First-principles data

Crystal & Symmetry & Functional & Result \\
\hline
LaHfPd$_{2}$ & P4/mmm, tetragonal & DFT-r2SCAN & mean Bader atomic volume of lanthanum 23.0 Å^3; mean Bader atomic volume of hafnium 13.7 Å^3; mean Bader atomic volume of palladium 24.0 Å^3 \\
CaPd$_{6}$Au$_{6}$ & Immm, orthorhombic & DFT-r2SCAN & mean Bader atomic volume of calcium 13.5 Å^3; mean Bader atomic volume of palladium 15.8 Å^3; mean Bader atomic volume of gold 20.1 Å^3 \\
Y$_{2}$Ru$_{2}$Al & Immm, orthorhombic & DFT-r2SCAN & mean Bader atomic volume of yttrium 15.7 Å^3; mean Bader atomic volume of ruthenium 28.4 Å^3; mean Bader atomic volume of aluminum 11.9 Å^3 \\
C14H10BrN3 & Cc & r2SCAN+rVV10 & mean Bader atomic volume of carbon 10.4 Å^3; mean Bader atomic volume of hydrogen 6.3 Å^3; mean Bader atomic volume of nitrogen 16.1 Å^3; mean Bader atomic volume of bromine 37.7 Å^3 \\
MoP$_{5}$O$_{15}$ & P2$_{1}$/m, monoclinic & r2SCAN+U+rVV10 & mean Bader atomic volume of molybdenum 10.6 Å^3; mean Bader atomic volume of phosphorus 2.9 Å^3; mean Bader atomic volume of oxygen 16.9 Å^3 \\
Li6WP4 & P63mc & DFT-r2SCAN & mean Bader atomic volume of lithium 3.8 Å^3; mean Bader atomic volume of tungsten 17.4 Å^3; mean Bader atomic volume of phosphorus 38.3 Å^3 \\
LaAu$_{8}$Bi$_{3}$ & R3m, rhombohedral & DFT-r2SCAN & mean Bader atomic volume of lanthanum 21.0 Å^3; mean Bader atomic volume of gold 20.7 Å^3; mean Bader atomic volume of bismuth 25.3 Å^3 \\
ZrNb$_{2}$Co$_{9}$ & R$\bar{3}$m, rhombohedral & DFT-r2SCAN & mean Bader atomic volume of zirconium 13.6 Å^3; mean Bader atomic volume of niobium 14.4 Å^3; mean Bader atomic volume of cobalt 12.4 Å^3 \\
Ac2SeSF2 & P-3m1 & DFT-r2SCAN & mean Bader atomic volume of actinium 22.8 Å^3; mean Bader atomic volume of selenium 34.0 Å^3; mean Bader atomic volume of sulfur 29.6 Å^3; mean Bader atomic volume of fluorine 12.6 Å^3 \\
Ba2Sc2Bi2P & I4/mmm & r2SCAN+rVV10 & mean Bader atomic volume of barium 32.1 Å^3; mean Bader atomic volume of scandium 12.7 Å^3; mean Bader atomic volume of bismuth 52.8 Å^3; mean Bader atomic volume of phosphorus 28.5 Å^3 \\
C$_{2}$H$_{5}$N$_{9}$Te & P2$_{1}$/c, monoclinic & r2SCAN+rVV10 & mean Bader atomic volume of carbon 10.2 Å^3; mean Bader atomic volume of hydrogen 6.4 Å^3; mean Bader atomic volume of nitrogen 13.8 Å^3; mean Bader atomic volume of tellurium 19.4 Å^3 \\
Na$_{2}$ClF & P4/nmm, tetragonal & DFT-r2SCAN & mean Bader atomic volume of sodium 8.9 Å^3; mean Bader atomic volume of chlorine 37.9 Å^3; mean Bader atomic volume of fluorine 16.5 Å^3 \\
BaMn$_{8}$O$_{16}$ & P2/c, monoclinic & r2SCAN+U & mean Bader atomic volume of barium 24.9 Å^3; mean Bader atomic volume of manganese 6.9 Å^3; mean Bader atomic volume of oxygen 12.2 Å^3 \\
Ba2PdAg & Fm-3m & DFT-r2SCAN & mean Bader atomic volume of barium 28.0 Å^3; mean Bader atomic volume of palladium 35.2 Å^3; mean Bader atomic volume of silver 32.9 Å^3 \\
Ag$_{3}$In$_{8}$Ga & Pm$\bar{3}$m, cubic & DFT-r2SCAN & mean Bader atomic volume of silver 22.7 Å^3; mean Bader atomic volume of indium 25.2 Å^3; mean Bader atomic volume of gallium 21.6 Å^3 \\
NaSrFe$_{4}$As$_{4}$ & Cmmm, orthorhombic & DFT-r2SCAN & mean Bader atomic volume of sodium 10.2 Å^3; mean Bader atomic volume of strontium 19.5 Å^3; mean Bader atomic volume of iron 13.0 Å^3; mean Bader atomic volume of arsenic 28.6 Å^3 \\
SrCoN & P4$_{2}$/mmc, tetragonal & DFT-r2SCAN & mean Bader atomic volume of strontium 17.5 Å^3; mean Bader atomic volume of cobalt 18.9 Å^3; mean Bader atomic volume of nitrogen 14.3 Å^3 \\
Li2MgSbS4 & Imma & DFT-r2SCAN & mean Bader atomic volume of lithium 3.7 Å^3; mean Bader atomic volume of magnesium 5.7 Å^3; mean Bader atomic volume of antimony 16.9 Å^3; mean Bader atomic volume of sulfur 29.1 Å^3 \\
Rb$_{2}$NaNiBr$_{6}$ & R$\bar{3}$m, rhombohedral & r2SCAN+U+rVV10 & mean Bader atomic volume of rubidium 29.4 Å^3; mean Bader atomic volume of sodium 8.6 Å^3; mean Bader atomic volume of nickel 10.5 Å^3; mean Bader atomic volume of bromine 36.8 Å^3 \\
Sc$_{4}$MgZnAl$_{2}$ & R$\bar{3}$m, rhombohedral & DFT-r2SCAN & mean Bader atomic volume of scandium 13.4 Å^3; mean Bader atomic volume of magnesium 8.2 Å^3; mean Bader atomic volume of zinc 24.9 Å^3; mean Bader atomic volume of aluminum 36.1 Å^3 \\
TlAuI3 & C2/m & r2SCAN+rVV10 & mean Bader atomic volume of thallium 33.6 Å^3; mean Bader atomic volume of gold 24.6 Å^3; mean Bader atomic volume of iodine 42.4 Å^3 \\
Zr$_{2}$Cu$_{2}$Ga & P4/mbm, tetragonal & DFT-r2SCAN & mean Bader atomic volume of zirconium 15.1 Å^3; mean Bader atomic volume of copper 17.1 Å^3; mean Bader atomic volume of gallium 19.9 Å^3 \\
NpHTeI & R3m & r2SCAN+rVV10 & mean Bader atomic volume of neptunium 20.0 Å^3; mean Bader atomic volume of hydrogen 7.0 Å^3; mean Bader atomic volume of tellurium 39.2 Å^3; mean Bader atomic volume of iodine 39.0 Å^3 \\
Cs$_{2}$ZnV$_{3}$F$_{12}$ & R$\bar{3}$m, rhombohedral & r2SCAN+U & mean Bader atomic volume of cesium 38.3 Å^3; mean Bader atomic volume of zinc 8.5 Å^3; mean Bader atomic volume of vanadium 8.4 Å^3; mean Bader atomic volume of fluorine 14.7 Å^3 \\